First-principles data

Task: estimate the r2SCAN with HSE06 band edges result for interstitial Mg in Mg2GeO4 (Pnma) (remark: further charges may be stable).
Answer: zero-phonon energy for hole capture at a centre of charge +1 4.42 eV, reorganization energy for hole capture by the q = +1 defect 1.71 eV, vertical emission energy for radiative hole capture by the +1 state 2.71 eV and PL band width W(300 K) for hole capture by the +1 state 0.85 eV

Task: estimate the r2SCAN with HSE06 band edges result for an Al dopant on a Si site in SrSnSi₃O₉ (P6̄c2, hexagonal) (remark: further charges may be stable).
Answer: no-phonon line energy for electron trapping by the defect in charge state 0 3.76 eV, structural relaxation energy after a defect of charge 0 captures an electron 1.35 eV, mean energy of the phonons coupled to electron capture by a center of charge 0 64 meV, lower limit on the Huang–Rhys factor for electron capture by a center of charge 0 21.2, classical activation energy for non-radiative electron capture by a centre of charge 0 1.07 eV and photoluminescence peak energy for radiative recombination of a conduction-band electron with the defect in charge state 0 2.41 eV

Q: What does r2SCAN with HSE06 band edges give for a N dopant on an O site in AgZnAsO₄ (I4̄, tetragonal)?
A: The zero-phonon energy for hole capture at a centre of charge -1 is 1.72 eV and the vertical emission energy for radiative hole capture by the -1 state is 1.18 eV.

Task: estimate the r2SCAN with HSE06 band edges result for a B dopant on a Ge site in orthorhombic dicalcium germanide.
Answer: no-phonon line energy for electron trapping by the defect in charge state 0 0.40 eV, structural relaxation energy after a defect of charge 0 captures an electron 0.18 eV, mean energy of the phonons coupled to electron capture by a center of charge 0 23 meV, lower limit on the Huang–Rhys factor for electron capture by a center of charge 0 7.9 and classical activation energy for non-radiative electron capture by a centre of charge 0 0.07 eV

Task: estimate the r2SCAN with HSE06 band edges result for a H interstitial in ZnAu₂F₈ (P2₁/c, monoclinic).
Answer: zero-phonon energy for hole capture at a centre of charge 0 2.05 eV, reorganization energy for hole capture by the q = 0 defect 0.98 eV, mean phonon energy E_ph for capture of a hole by the 0 charge state 44 meV, lower bound on the HR factor for hole capture at charge 0 22.3, classical activation energy for non-radiative capture of a hole by the defect with charge 0 0.29 eV and vertical emission energy for radiative hole capture by the 0 state 1.07 eV

Q: What does r2SCAN+rVV10 with HSE06 band edges give for Se on Zn's site in Zn2TeSe (R3m) (site 3a at 0 0 0)?
A: The no-phonon line energy for electron trapping by the defect in charge state -1 is 0.93 eV and the structural relaxation energy after a defect of charge -1 captures an electron is 1.30 eV.

Q: What does r2SCAN with HSE06 band edges give for a Ga-on-La antisite defect in NaLaGa₄S₈ (Fddd, orthorhombic) (site multiplicity 8, Wyckoff letter b, coordinates 0.12, 0.12, 0.62) (remark: further charges may be stable)?
A: The zero-phonon energy for hole capture at a centre of charge -1 is 1.77 eV, the reorganization energy for hole capture by the q = -1 defect is 0.76 eV, the mean phonon energy E_ph for capture of a hole by the -1 charge state is 18 meV, the lower bound on the HR factor for hole capture at charge -1 is 42.7, the classical activation energy for non-radiative capture of a hole by the defect with charge -1 is 0.34 eV and the vertical emission energy for radiative hole capture by the -1 state is 1.01 eV.

Task: estimate the r2SCAN with HSE06 band edges result for an Al dopant on a Si site in BaHfSi₃O₉ (P6̄c2, hexagonal) (remark: further charges may be stable).
Answer: no-phonon line energy for electron trapping by the defect in charge state 0 4.73 eV, structural relaxation energy after a defect of charge 0 captures an electron 1.52 eV, mean energy of the phonons coupled to electron capture by a center of charge 0 60 meV, lower limit on the Huang–Rhys factor for electron capture by a center of charge 0 25.4, classical activation energy for non-radiative electron capture by a centre of charge 0 1.69 eV and photoluminescence peak energy for radiative recombination of a conduction-band electron with the defect in charge state 0 3.21 eV

Q: What does HSE give for a Li interstitial in molybdic anhydride-II (remark: further charges may be stable)?
A: The zero-phonon energy for hole capture at a centre of charge 0 is 3.06 eV, the reorganization energy for hole capture by the q = 0 defect is 0.88 eV, the vertical emission energy for radiative hole capture by the 0 state is 2.18 eV and the PL band width W(300 K) for hole capture by the 0 state is 0.66 eV.

Q: What does r2SCAN+rVV10 with HSE06 band edges give for Tm on Cs's site in CsTmZnSe3 (Cmcm) (remark: further charges may be stable)?
A: The zero-phonon energy for hole capture at a centre of charge -1 is 1.92 eV, the reorganization energy for hole capture by the q = -1 defect is 1.13 eV, the vertical emission energy for radiative hole capture by the -1 state is 0.79 eV and the PL band width W(300 K) for hole capture by the -1 state is 0.57 eV.

Q: What does r2SCAN with HSE06 band edges give for Al on Si's site in sillimanite (Al2SiO5) (Pnma)?
A: The no-phonon line energy for electron trapping by the defect in charge state 0 is 5.44 eV, the structural relaxation energy after a defect of charge 0 captures an electron is 1.22 eV, the mean energy of the phonons coupled to electron capture by a center of charge 0 is 77 meV, the lower limit on the Huang–Rhys factor for electron capture by a center of charge 0 is 15.8, the classical activation energy for non-radiative electron capture by a centre of charge 0 is 3.64 eV and the photoluminescence peak energy for radiative recombination of a conduction-band electron with the defect in charge state 0 is 4.22 eV.

Q: What does r2SCAN with HSE06 band edges give for a Mo dopant on a Hf site in HfO₂ (hafnium(IV) oxide) (Pca2₁, orthorhombic)?
A: The no-phonon line energy for electron trapping by the defect in charge state +1 is 3.48 eV, the structural relaxation energy after a defect of charge +1 captures an electron is 0.93 eV, the mean energy of the phonons coupled to electron capture by a center of charge +1 is 77 meV, the lower limit on the Huang–Rhys factor for electron capture by a center of charge +1 is 12.1, the classical activation energy for non-radiative electron capture by a centre of charge +1 is 1.76 eV and the photoluminescence peak energy for radiative recombination of a conduction-band electron with the defect in charge state +1 is 2.56 eV.

Q: What does r2SCAN with HSE06 band edges give for a Mo dopant on an As site in Li₄InAsO₆ (C2, monoclinic) (remark: further charges may be stable)?
A: The zero-phonon energy for hole capture at a centre of charge 0 is 2.89 eV, the reorganization energy for hole capture by the q = 0 defect is 1.07 eV, the mean phonon energy E_ph for capture of a hole by the 0 charge state is 76 meV, the lower bound on the HR factor for hole capture at charge 0 is 14.2, the classical activation energy for non-radiative capture of a hole by the defect with charge 0 is 0.77 eV and the vertical emission energy for radiative hole capture by the 0 state is 1.82 eV.

Task: estimate the r2SCAN+rVV10 with HSE06 band edges result for an As self-interstitial in Sr₄As₂O (I4/mmm, tetragonal).
Answer: no-phonon line energy for electron trapping by the defect in charge state 0 1.26 eV, structural relaxation energy after a defect of charge 0 captures an electron 0.45 eV, mean energy of the phonons coupled to electron capture by a center of charge 0 29 meV, lower limit on the Huang–Rhys factor for electron capture by a center of charge 0 15.7, classical activation energy for non-radiative electron capture by a centre of charge 0 0.37 eV and photoluminescence peak energy for radiative recombination of a conduction-band electron with the defect in charge state 0 0.81 eV

Task: estimate the r2SCAN+rVV10 with HSE06 band edges result for an Al dopant on a Si site in CsSmSiS₄ (P2₁2₁2₁, orthorhombic).
Answer: no-phonon line energy for electron trapping by the defect in charge state 0 2.86 eV, structural relaxation energy after a defect of charge 0 captures an electron 1.08 eV, mean energy of the phonons coupled to electron capture by a center of charge 0 29 meV, lower limit on the Huang–Rhys factor for electron capture by a center of charge 0 37.2, classical activation energy for non-radiative electron capture by a centre of charge 0 0.74 eV and photoluminescence peak energy for radiative recombination of a conduction-band electron with the defect in charge state 0 1.78 eV